Simulation summary

Task: estimate the DFT (r2SCAN) result for Y4Ir2Ag (R-3m).
Answer: ε′(633 nm) -3.0 and optical dielectric constant (imaginary part, 633 nm) 15

Task: estimate the DFT (r2SCAN) result for LaIn2Ge2 (P-3m1).
Answer: In 5p orbital occupancy per atom 1.7, occupied In 5p band center relative to the Fermi level -4.27 eV, Ge 4s orbital occupancy per atom 1.3, occupied Ge 4s band center relative to the Fermi level -8.70 eV, Ge 4p orbital occupancy per atom 2.9 and occupied Ge 4p band center relative to the Fermi level -2.97 eV

Q: What does DFT (r2SCAN) give for Mg2Rh5B2Sb (P4/mbm)?
A: The Sb 5p orbital occupancy per atom is 3.3 and the occupied Sb 5p band center relative to the Fermi level is -5.19 eV.

Q: What does DFT (r2SCAN) give for Ba4SrAl5Sn (P-6m2)?
A: The small-sphere absorption in water over the 400–700 nm range is 16 μm²/μm³ and the small-sphere absorption in water over the 700–1350 nm range is 4.7 μm²/μm³.

Task: estimate the r2SCAN+rVV10 shifted to the HSE06 gap result for Rb2ZrBr4F2 (C2/m).
Answer: optical absorption edge at 1 μm⁻¹ (direct transitions only) 4.20 eV, theoretical onset–gap separation (E_onset − E_gap) 0.28 eV, optical absorption edge at 10 μm⁻¹ (direct transitions only) 4.35 eV, direct optical absorption coefficient α at λ = 589 nm 0.00 per μm and ideal solar cell efficiency η (thickness L = 0.5 μm, direct absorption) 0.0 %

Q: What does DFT (r2SCAN) give for Mg4Au5Bi (P4/mmm)?
A: The perceptual lightness L* is 91, the color coordinate a* is 0.00, the CIELAB b* is 1 and the C* (CIELAB color) is 1.

Task: estimate the DFT (r2SCAN) result for Hf2IrB2 (P4/mbm).
Answer: orbital-resolved DOS at EF for Hf 5d (eV⁻¹ per Hf atom) 0.48, orbital-resolved DOS at EF for Ir 5d (eV⁻¹ per Ir atom) 0.37 and orbital-resolved DOS at EF for B 2p (eV⁻¹ per B atom) 0.11

Q: What does DFT (r2SCAN) give for Ti3P-type Ta3Si?
A: The orbital-resolved DOS at EF for Ta 5d (eV⁻¹ per Ta atom) is 0.57 and the orbital-resolved DOS at EF for Si 3p (eV⁻¹ per Si atom) is 0.073.

Q: What does r2SCAN with HSE06 band edges give for interstitial Se in defect chalcopyrite ZnGa2Se4 (I-4) (in the growth that favours it most) (remark: further charges may be stable)?
A: The defect formation energy at the valence band maximum (q = -1) is 4.81 eV.

Task: estimate the optPBE-vdW result for a neutral chromium antisite on the iridium site (site 2 of 2) in TiCrIr6 (P-6m2) (24-atom supercell).
Answer: N(E) within ~0.4 eV of EF 0.694 states/eV per atom, spin polarisation near the Fermi level -2.60 %, total magnetic moment per cell 1.346 μ_B and maximum local spin moment 1.878 μ_B

Task: estimate the DFT (r2SCAN) result for Ca3PdIn3Si2 (P-62m).
Answer: ⟨q_Bader⟩(Ca) 1.36 e, ⟨q_Bader⟩(Pd) -1.19 e, ⟨q_Bader⟩(In) -0.03 e and ⟨q_Bader⟩(Si) -1.40 e

Q: What does DFT (r2SCAN) give for MgAgScSe3 (Cm)?
A: The Voigt–Reuss–Hill shear modulus is 10.42 GPa, the Young's modulus (Voigt–Reuss–Hill average) is 29.23 GPa, the νH is 0.403, the vL (polycrystal) is 3.897 km/s and the transverse wave speed cT in a polycrystalline solid is 1.574 km/s.

Q: What does HSE06 + SOC give for the junction between germanium and Si0.875Sn0.125 on a (001) Ge substrate?
A: The conduction band lineup (Si0.875Sn0.125 measured from Ge) is -0.484 eV and the theoretical bandgap of Ge is 0.716 eV.

Q: What does r2SCAN+rVV10 give for BiI2Br (C2/m) (T/K = 300)?
A: The ω at 50% κph accumulation is 20 cm⁻¹ and the ω at 90% κph accumulation is 98 cm⁻¹.

Q: What does r2SCAN+rVV10 give for PbBOF3 (P21/c)?
A: The O 2p orbital occupancy per atom is 4.9, the occupied O 2p band center relative to the valence band maximum is -2.66 eV, the F 2p orbital occupancy per atom is 5.6 and the occupied F 2p band center relative to the valence band maximum is -3.24 eV.

Task: estimate the DFT (r2SCAN) result for Pm2Ni (C2/m).
Answer: V/N 26.0 Å³ per atom

Task: estimate the DFT (r2SCAN) result for Ti4Rh5In (P4/mmm).
Answer: shear modulus 51.5 GPa, elastic modulus 142 GPa, transverse contraction ratio 0.37, density 9.01 g/cm3, K 187 GPa and universal anisotropy index A^U 0.69

Q: What does HSE06 + SOC give for Ba6BiP3 (P21/m)?
A: The ratio of electrical conductivity to relaxation time at 600 K without doping is 0.0029 ×10¹⁸ per Ω m s and the ratio of electrical conductivity to relaxation time at 900 K without doping is 0.061 ×10¹⁸ per Ω m s.

Q: What does PBEsol+D3 give for CaZnOSe (P63mc)?
A: The softest optical mode frequency at q = 0 (negative if unstable) is 59.77 cm⁻¹.

Q: What does r2SCAN+U give for RbVBP2O8(OH) (P21/c)?
A: The electron effective mass for density of states calculations is 7.8 m_0, the electron effective density of states (Nc) at 300 K is 5.5e+20 per cm³, the splitting between the lowest CB and the next like-spin CB is 0.00 eV, the separation between Ec↑ and Ec↓ is 1.29 eV, the hole effective mass mh* is 19 m_0 and the valence-band density-of-states effective mass is 7.1 m_0.

Q: What does r2SCAN with HSE06 band edges give for arsenic-site germanium in FeSi4As4 (P1) (Wyckoff site 1a, x = 0.33, y = 0.23, z = 0.77) (remark: further charges may be stable)?
A: The number of unpaired electrons per defect of charge 0 is 1 and the number of unpaired electrons per defect of charge -1 is 0.00.

Q: What does DFT (r2SCAN) give for Pb3CaTe4 (Cmmm) (remark: doubtful)?
A: The hole effective mass (harmonic mean over directions) is 0.139 m_0.

Task: estimate the DFT (r2SCAN) result for MnScInS3 (Pnma).
Answer: mh* (∥ a) 1.4 m_0, hole effective mass along b 2.4 m_0 and mh* (∥ c) 2.7 m_0

Task: estimate the GFN1-xTB (tight binding) result for Ga3BP4 (R3m).
Answer: incompressibility 83 GPa

Task: estimate the DFT (r2SCAN) result for Ir3Zn8 (C2/m).
Answer: Ir 5d orbital occupancy per atom 8.6, occupied Ir 5d band center relative to the Fermi level -2.76 eV, Zn 3d orbital occupancy per atom 10 and occupied Zn 3d band center relative to the Fermi level -7.58 eV

Task: estimate the Boltzmann equation in r2SCAN+rVV10, with S's mass set to 79 result for orthorhombic GeS (Pnma) (temperature: 300, mass of: S, mass: 79.0).
Answer: average lattice thermal conductivity at 300 K (BTE, r2SCAN) with the atomic mass of one element changed 5.40 W/(m·K), largest principal value of the r2SCAN BTE lattice thermal conductivity tensor at 300 K with the mass of one element artificially altered 10.51 W/(m·K), r2SCAN BTE phonon thermal conductivity κph in the direction of poorest heat conduction at 300 K, with one element assigned a different mass 1.60 W/(m·K), r2SCAN-BTE phonon thermal conductivity anisotropy factor (highest/lowest direction) at 300 K after changing the atomic mass of one element 6.58, mean phonon thermal conductivity of the isotopically pure crystal at 300 K from the Boltzmann transport equation in r2SCAN, with the mass of one element altered 5.55 W/(m·K) and mean relative phonon linewidth at 300 K (BTE, r2SCAN, one element's mass changed) 1.10 %

Task: estimate the r2SCAN+DMFT at 600 K with a fixed double counting, paramagnetic result for Fe6Ge2Si (P-62m).
Answer: DMFT-calculated electronic gap of the paramagnet 0.0 eV, maximum DMFT instantaneous local moment √⟨m_z²⟩ 2.26 μ_B and largest PM-state long-lived site magnetic moment along one axis calculated with DMFT 1.72 μ_B

Q: What does hybrid DFT (HSE06) give for BeSb2O6 (P42/mnm)?
A: The theoretical energy gap is 3.46 eV.

Task: estimate the DFT (r2SCAN) result for InGa4As4Bi (Imm2).
Answer: softest optical mode frequency at q = 0 (negative if unstable) 36.86 cm⁻¹, κl,avg (300 K) 10.88 W/(m·K) and average lattice thermal conductivity of the isotopically pure crystal at 300 K 10.99 W/(m·K)

Task: estimate the r2SCAN+rVV10 result for Sr2La4Bi3N2 (I4/mmm).
Answer: DOS at EF with SOC 0.30 per eV per atom

Task: estimate the optB88-vdW result for Cu3Ag3Sn2 (Pmm2).
Answer: N(E) within ~0.4 eV of EF 0.263 states/eV per atom

Task: estimate the G0W0 with spin-orbit coupling result for ScSbTe3 (Pnma).
Answer: theoretical energy gap 1.12 eV